CsRbScInO4 (P2/m) by r2SCAN meta-GGA -> static dielectric constant 18
K(110) on NaTaO3(120) (orthorhombic perovskite structure) by r²SCAN+rVV10 -> metal–substrate distance 1.54 Å
Bi3InS6 (R3m) by vdW-DF-cx -> calculated bandgap energy 0.9 eV
Li2Mo4O4(OH)N3 (C2/m) by r²SCANh -> formation enthalpy -1.5 eV per atom